Task: estimate the r²SCAN result for Ta4ZnGe [P4/mcc].
Answer: interband ε2 (0.5 eV) 41, interband ε2 (0.75 eV) 31, interband ε2 (1 eV) 25, interband ε2 (1.25 eV) 24, interband ε2 (1.5 eV) 24 and interband ε2 (2 eV) 24

Task: estimate the r²SCAN result for Mn2NiSi [F-43m, #216].
Answer: interband ε2 (3 eV) 15 and interband ε2 (5 eV) 11

Task: estimate the r²SCAN+rVV10 result for Sn2SbTe [I41/amd, #141].
Answer: interband ε2 (3 eV) 10 and interband ε2 (5 eV) 2.6

Q: What does r²SCAN give for SrRh2SnAs [P4/nmm]?
A: The interband ε2 (0.5 eV) is 74, the interband ε2 (0.75 eV) is 37, the interband ε2 (1 eV) is 33, the interband ε2 (1.25 eV) is 21, the interband ε2 (1.5 eV) is 17 and the interband ε2 (2 eV) is 12.

Task: estimate the r²SCAN result for Pd2Pt4Bi [C2/m, #12].
Answer: interband ε2 (0.5 eV) 136, interband ε2 (0.75 eV) 109, interband ε2 (1 eV) 71, interband ε2 (1.25 eV) 41, interband ε2 (1.5 eV) 30 and interband ε2 (2 eV) 24

Q: What does r²SCAN give for SrGaSn [P-6m2, #187]?
A: The interband ε2 (3 eV) is 14 and the interband ε2 (5 eV) is 5.6.

Task: estimate the r²SCAN result for MoPt6In [P4/mmm, #123].
Answer: interband ε2 (0.5 eV) 57, interband ε2 (0.75 eV) 45, interband ε2 (1 eV) 39, interband ε2 (1.25 eV) 42, interband ε2 (1.5 eV) 41 and interband ε2 (2 eV) 41

Q: What does r²SCAN give for La7Co2Zn2 [Cmmm, #65]?
A: The interband ε2 (0.5 eV) is 69, the interband ε2 (0.75 eV) is 44, the interband ε2 (1 eV) is 37, the interband ε2 (1.25 eV) is 28, the interband ε2 (1.5 eV) is 22 and the interband ε2 (2 eV) is 22.

Q: What does r²SCAN+rVV10 give for Ba2PtAs3 [Fmmm, #69]?
A: The interband ε2 (3 eV) is 9.3 and the interband ε2 (5 eV) is 6.8.

Q: What does r²SCAN give for LaZn11Al [C2/m, #12]?
A: The interband ε2 (0.5 eV) is 44, the interband ε2 (0.75 eV) is 38, the interband ε2 (1 eV) is 40, the interband ε2 (1.25 eV) is 45, the interband ε2 (1.5 eV) is 55 and the interband ε2 (2 eV) is 45.

Task: estimate the r²SCAN result for Er2Al [Pnma].
Answer: interband ε2 (0.5 eV) 52, interband ε2 (0.75 eV) 41, interband ε2 (1 eV) 36, interband ε2 (1.25 eV) 34, interband ε2 (1.5 eV) 25 and interband ε2 (2 eV) 18

Q: What does r²SCAN give for DyCoC2 [Amm2]?
A: The interband ε2 (0.5 eV) is 7.7, the interband ε2 (0.75 eV) is 24, the interband ε2 (1 eV) is 17, the interband ε2 (1.25 eV) is 16, the interband ε2 (1.5 eV) is 13 and the interband ε2 (2 eV) is 11.

Task: estimate the r²SCAN result for VFeCoGe [F-43m, #216].
Answer: interband ε2 (0.5 eV) 6.9, interband ε2 (0.75 eV) 29, interband ε2 (1 eV) 19, interband ε2 (1.25 eV) 13, interband ε2 (1.5 eV) 22 and interband ε2 (2 eV) 49

Task: estimate the r²SCAN result for AuZn6Ga [P-1, #2].
Answer: interband ε2 (3 eV) 14 and interband ε2 (5 eV) 3.3

Task: estimate the r²SCAN+rVV10 result for TaTe2 (tantalum ditelluride) [C2/m, #12].
Answer: interband ε2 (3 eV) 11 and interband ε2 (5 eV) 12

Q: What does r²SCAN give for BaNiPdSn2 [I-4m2]?
A: The interband ε2 (0.5 eV) is 23, the interband ε2 (0.75 eV) is 24, the interband ε2 (1 eV) is 17, the interband ε2 (1.25 eV) is 16, the interband ε2 (1.5 eV) is 9.4 and the interband ε2 (2 eV) is 12.

Q: What does r²SCAN give for VNi4Pt4 [I4/mmm, #139]?
A: The interband ε2 (3 eV) is 14 and the interband ε2 (5 eV) is 6.0.

Q: What does r²SCAN+rVV10 give for YBi5 [Cmmm, #65]?
A: The interband ε2 (0.5 eV) is 92, the interband ε2 (0.75 eV) is 61, the interband ε2 (1 eV) is 52, the interband ε2 (1.25 eV) is 49, the interband ε2 (1.5 eV) is 37 and the interband ε2 (2 eV) is 24.

Q: What does r²SCAN give for SrAg3Au8 [R3m]?
A: The interband ε2 (0.5 eV) is 93, the interband ε2 (0.75 eV) is 46, the interband ε2 (1 eV) is 35, the interband ε2 (1.25 eV) is 34, the interband ε2 (1.5 eV) is 25 and the interband ε2 (2 eV) is 9.5.

Task: estimate the r²SCAN result for Sr2Rh4IrSn3 [P-4m2, #115].
Answer: interband ε2 (0.5 eV) 50, interband ε2 (0.75 eV) 45, interband ε2 (1 eV) 39, interband ε2 (1.25 eV) 29, interband ε2 (1.5 eV) 24 and interband ε2 (2 eV) 16

Task: estimate the r²SCAN result for SrMgPt2Ge2 [P-3m1, #164].
Answer: interband ε2 (0.5 eV) 19, interband ε2 (0.75 eV) 17, interband ε2 (1 eV) 23, interband ε2 (1.25 eV) 18, interband ε2 (1.5 eV) 11 and interband ε2 (2 eV) 7.2

Task: estimate the r²SCAN result for Sr2Pd3Ge4Si [P-4m2, #115].
Answer: interband ε2 (0.5 eV) 70, interband ε2 (0.75 eV) 56, interband ε2 (1 eV) 34, interband ε2 (1.25 eV) 27, interband ε2 (1.5 eV) 20 and interband ε2 (2 eV) 13

Task: estimate the r²SCAN result for Sc3MgRu4 [R-3m, #166].
Answer: interband ε2 (0.5 eV) 160, interband ε2 (0.75 eV) 70, interband ε2 (1 eV) 31, interband ε2 (1.25 eV) 16, interband ε2 (1.5 eV) 9.2 and interband ε2 (2 eV) 5.3

Task: estimate the r²SCAN result for Ca4ZnIn2 [R-3m, #166].
Answer: interband ε2 (3 eV) 6.6 and interband ε2 (5 eV) 3.0

Task: estimate the r²SCAN result for Ba2Sn3Sb [Fmmm, #69].
Answer: interband ε2 (0.5 eV) 32, interband ε2 (0.75 eV) 40, interband ε2 (1 eV) 24, interband ε2 (1.25 eV) 17, interband ε2 (1.5 eV) 14 and interband ε2 (2 eV) 15

Q: What does r²SCAN give for Fe2Rh4GaAl [P4/mmm, #123]?
A: The interband ε2 (0.5 eV) is 9.5, the interband ε2 (0.75 eV) is 14, the interband ε2 (1 eV) is 15, the interband ε2 (1.25 eV) is 15, the interband ε2 (1.5 eV) is 20 and the interband ε2 (2 eV) is 25.

Task: estimate the r²SCAN result for Ba2Ca [R-3m, #166].
Answer: interband ε2 (3 eV) 2.9 and interband ε2 (5 eV) 2.0

Task: estimate the r²SCAN result for HoPt4In [F-43m].
Answer: interband ε2 (3 eV) 15 and interband ε2 (5 eV) 7.3

Task: estimate the r²SCAN result for ScNbZn17 [R3m, #160].
Answer: interband ε2 (0.5 eV) 73, interband ε2 (0.75 eV) 60, interband ε2 (1 eV) 35, interband ε2 (1.25 eV) 29, interband ε2 (1.5 eV) 29 and interband ε2 (2 eV) 28

Task: estimate the r²SCAN result for Ir2Al9 [P21/c, #14].
Answer: interband ε2 (3 eV) 23 and interband ε2 (5 eV) 9.6

Task: estimate the r²SCAN result for AgPtO3 [R-3, #148].
Answer: interband ε2 (0.5 eV) 24, interband ε2 (0.75 eV) 21, interband ε2 (1 eV) 9.2, interband ε2 (1.25 eV) 6.4, interband ε2 (1.5 eV) 4.0 and interband ε2 (2 eV) 2.0

Task: estimate the r²SCAN result for Ba2YZrO6 [Fm-3m, #225].
Answer: interband ε2 (0.5 eV) 1.9, interband ε2 (0.75 eV) 0.58, interband ε2 (1 eV) 0.25, interband ε2 (1.25 eV) 0.34, interband ε2 (1.5 eV) 0.37 and interband ε2 (2 eV) 0.14